## C18H24CuN2O12 in P-1
hybrid DFT (HSE06) results
magnitude of the largest Cu magnetic moment within atomic spheres: 0.77 μ_B

## PbBi2Fe2TiO9 in Cmm2
hybrid DFT (HSE06) results
magnitude of the largest Fe magnetic moment within atomic spheres: 3.81 μ_B
magnitude of the largest O magnetic moment within atomic spheres: 0.23 μ_B

## Na2AgIrF8 in P2/m
hybrid DFT (HSE06) results
magnitude of the largest Ir magnetic moment within atomic spheres: 0.56 μ_B
magnitude of the largest Ag magnetic moment within atomic spheres: 0.55 μ_B
magnitude of the largest F magnetic moment within atomic spheres: 0.11 μ_B

## Pb2MnV2O8(OH) in P21/m
hybrid DFT (HSE06) results
magnitude of the largest Mn magnetic moment within atomic spheres: 3.32 μ_B

## RbUBr5 in C2/c
hybrid DFT (HSE06) results
magnitude of the largest U magnetic moment within atomic spheres: 1.94 μ_B

## Li2CeAmMo4O16 in P-4
hybrid DFT (HSE06) results
magnitude of the largest Am magnetic moment within atomic spheres: 5.50 μ_B
magnitude of the largest Ce magnetic moment within atomic spheres: 0.95 μ_B

## Cs2TlMoF6 in Fm-3m
hybrid DFT (HSE06) results
magnitude of the largest Mo magnetic moment within atomic spheres: 1.74 μ_B

## CdMnIn2Cl6 in R-3
hybrid DFT (HSE06) results
magnitude of the largest Mn magnetic moment within atomic spheres: 4.47 μ_B

## Cu3O2(BO3) in P2_1/c
hybrid DFT (HSE06) results
magnitude of the largest Cu magnetic moment within atomic spheres: 0.73 μ_B
magnitude of the largest O magnetic moment within atomic spheres: 0.13 μ_B

## C12H8CuN6O7 in C2/c
hybrid DFT (HSE06) results
magnitude of the largest Cu magnetic moment within atomic spheres: 0.73 μ_B

## RbFeP2O7 in P21/c
hybrid DFT (HSE06) results
magnitude of the largest Fe magnetic moment within atomic spheres: 4.10 μ_B

## Na2Cu(CO3)2·3H2O in P21/c
hybrid DFT (HSE06) results
magnitude of the largest Cu magnetic moment within atomic spheres: 0.75 μ_B

## Tl3Fe2Cl9 in P-3m1
hybrid DFT (HSE06) results
magnitude of the largest Fe magnetic moment within atomic spheres: 4.01 μ_B
magnitude of the largest Cl magnetic moment within atomic spheres: 0.14 μ_B

## Ag(AsF6)2 in P-1
hybrid DFT (HSE06) results
magnitude of the largest Ag magnetic moment within atomic spheres: 0.67 μ_B

## KNi2(SeO4)2(OH)·H2O in Cm
hybrid DFT (HSE06) results
magnitude of the largest Ni magnetic moment within atomic spheres: 1.72 μ_B

## Sc6PTe5 in C2/m
hybrid DFT (HSE06) results
magnitude of the largest Sc magnetic moment within atomic spheres: 0.12 μ_B

## SrNbV2O8 in P-3m1
hybrid DFT (HSE06) results
magnitude of the largest V magnetic moment within atomic spheres: 0.24 μ_B
magnitude of the largest Nb magnetic moment within atomic spheres: 0.23 μ_B

## MgZnNiF6 in P-31c
hybrid DFT (HSE06) results
magnitude of the largest Ni magnetic moment within atomic spheres: 1.78 μ_B

## Mn2ZrF8 in I-4
hybrid DFT (HSE06) results
magnitude of the largest Mn magnetic moment within atomic spheres: 4.23 μ_B

## CoMnO4 in C2/c
hybrid DFT (HSE06) results
magnitude of the largest Mn magnetic moment within atomic spheres: 2.65 μ_B
magnitude of the largest Co magnetic moment within atomic spheres: 1.02 μ_B

## NaFeO3 in R-3
hybrid DFT (HSE06) results
magnitude of the largest Fe magnetic moment within atomic spheres: 2.69 μ_B

## LiYb(CN2)2 in Pbcn
hybrid DFT (HSE06) results
magnitude of the largest Yb magnetic moment within atomic spheres: 0.98 μ_B

## Cs5PdO2Se in P4/mmm
hybrid DFT (HSE06) results
magnitude of the largest Pd magnetic moment within atomic spheres: 0.43 μ_B
magnitude of the largest O magnetic moment within atomic spheres: 0.27 μ_B

## Nd2Co(SO4)2(TeO3)2 in P-1
hybrid DFT (HSE06) results
remark: 4f moments left out
magnitude of the largest Co magnetic moment within atomic spheres: 2.63 μ_B